DFT results

Within PET-MAD-S 1.6 (machine-learned potential), cubic Au5Ba in F-43m is found to have a cell volume V (Z = 4) of 521.9 Å³ and a volume per atom of 21.74 Å³.
Within r²SCAN, tetragonal AgCu2Hf3 in P4/nmm is found to have a cell volume V of 211.9 Å³ and a number of formula units Z of 2.
tetragonal Co4LuB4 in P42/nmc was studied in r²SCAN, where its cell volume V equals 169.0 Å³ and its number of formula units Z equals 2.
Within GGA-PBEsol, tetragonal NiPt5Fe4 in P4/mmm is found to have a cell volume V of 132.9 Å³ and a number of formula units Z of 1.
Within PBE+U, tetragonal Fe6PtGe2O9 in I-42m is found to have a cell volume V of 498.6 Å³ and a number of atoms in the cell of 36.
Within r2SCAN+rVV10, BaIr4Sn2Sb10 in C2/m is found to have a cell volume V of 819.7 Å³ and a number of atoms in the cell of 34.
Within r²SCAN, Mg14InAl in P4/mmm is found to have a cell volume V of 353.4 Å³, a number of formula units Z of 1 and a volume per atom of 22.09 Å³.
Within MACE-MPA-0 (machine-learned potential), tetragonal Pb2SeTe in P-4m2 is found to have a cell volume V of 177.6 Å³ and a number of formula units Z of 1.
Within r2SCAN+rVV10, monoclinic bismuth telluride in C2/m is found to have a cell volume V (20 atoms) of 693.0 Å³ and a volume per atom of 34.65 Å³.
Within HSEsol, monoclinic AgSbS in C2/m is found to have a cell volume V (12 atoms) of 282.6 Å³ and a volume per atom of 23.55 Å³.
Within PBE+D3(BJ), cubic Zn3CaO4 in P-43m is found to have a cell volume V (Z = 1) of 105.6 Å³.
monoclinic CaAs2 in P21/m was studied in r²SCAN, where its cell volume V equals 139.1 Å³ and its number of atoms in the cell equals 6.
Within MACE-MPA-0 (machine-learned potential), orthorhombic InCo6Fe5 in Immm is found to have a cell volume V (24 atoms) of 293.8 Å³.
Within r²SCAN, V5Ge2As in I4/mcm is found to have a cell volume V of 439.7 Å³ and a number of atoms in the cell of 32.
Within SevenNet-l3i5 (machine-learned potential), Hf6ZrTiO2 in P4/mmm is found to have a cell volume V of 176.7 Å³ and a number of formula units Z of 1.
Within MACE-MPA-0 (machine-learned potential), monoclinic CdZn2Mg3S3Se3 in Cm is found to have a cell volume V of 587.9 Å³ and a number of atoms in the cell of 24.